With phonons at Γ and the response to a field (r2SCAN), we obtain for Cd5TeS4 (I-4) (temperature: 600, bands: hse06, carriers: electrons, doping: 19) an AMSET input static dielectric constant ε0 of 9.7 and a ħω_po of 32 meV. Calculations on pyrite-type MgSe2 with phonons at Γ and the response to a field (r2SCAN+rVV10) yield an AMSET input static dielectric constant ε0 of 9.9 and a ħω_po of 37 meV.